MnCo4Ga3 in R-3m | PBEsol | unit cell volume (hexagonal axes) 272.6 Å³ | number of atoms in the cell 24
In2GaP2Sb in Imm2 | PBEsol | unit cell volume (Z = 2) 314.7 Å³
LaInCdTeSe2 in Pm | PET-OMAD-S (machine-learned potential) | unit cell volume 375.1 Å³ | number of formula units Z 2
NiAs-type AlAs in P63/mmc | mBEEF | unit cell volume 71.19 Å³ | number of formula units Z 2 | volume per atom 17.80 Å³
zinc-blende gallium nitride in F-43m | optB88-vdW | unit cell volume 94.99 Å³ | number of atoms in the cell 8
TiNi4 in R-3m | EAM (force field) | unit cell volume (hexagonal axes) 183.9 Å³ | number of formula units Z 3
Mg3TiRh4 in P4/mmm | r²SCAN+D3(BJ)-ATM | unit cell volume 115.7 Å³ | number of formula units Z 1
KAl2Ga in F-43m | PET-MAD-S 1.6 (machine-learned potential) | unit cell volume (Z = 4) 348.7 Å³ | volume per atom 21.80 Å³
Cu3Ni2W2S11 in P3 | r²SCAN+rVV10 | unit cell volume 639.7 Å³ | number of atoms in the cell 36
Ta2Nb2PN3 in C2 | PBEsol | unit cell volume (16 atoms) 190.9 Å³ | volume per atom 11.93 Å³
LaAuAl5 in P4/mmm | LDA | unit cell volume 136.1 Å³ | number of formula units Z 1
fcc ruthenium | PBE | unit cell volume 55.28 Å³ | number of atoms in the cell 4